DFT-r2SCAN predicts that Siᵢ diffusion in bixbyite Y₂O₃ (q = 0) has a migration barrier (in all three dimensions) of 1.48 eV.
DFT-r2SCAN gives Mnᵢ diffusion in bixbyite Sc₂O₃ (q = +3, unpaired electrons: 4) a migration barrier (in all three dimensions) of 0.96 eV.
DFT-HSE06 gives vacancy-assisted diffusion of substitutional boron on carbon sites in diamond-cubic C (q = -1, unpaired electrons: 2) a migration barrier (in all three dimensions) of 4.46 eV and a top of the highest hop in which the guest moves of 1.75 eV.
RPA+ on r2SCAN's orbitals predicts that S migration by the vacancy mechanism in ZnO (wurtzite, on O's site, paired with a vacancy of O, charge 0) (remark: In r2SCAN, at the highest saddle, a mostly filled level lies 0.18 eV above the host's conduction edge, so with that method's gap the defect may not hold this charge there; this method missed its lab check) has a migration barrier (within the (0 0 1) plane) of 2.85 eV.
DFT-r2SCAN gives Coᵢ diffusion in α-quartz GeO₂ (q = +2, unpaired electrons: 3) a migration barrier (along [0 0 1]) of 0.24 eV and a upper bound on the migration barrier (in all three dimensions) of 1.59 eV.
DFT-HSE06 predicts that Crᵢ diffusion in diamond-cubic Si (q = +1, unpaired electrons: 5) has a migration barrier (in all three dimensions) of 0.75 eV.
CCSD(T) embedded in RPA+ gives vacancy-mediated fluorine self-diffusion in rock-salt LiF (q = +1) a migration barrier (one hop, over the shortest distance, 2.82 Å) of 0.82 eV.
DFT-HSE06 gives Znᵢ diffusion in ordered zinc-blende SiGe (q = +2) a migration barrier (in all three dimensions) of 0.39 eV.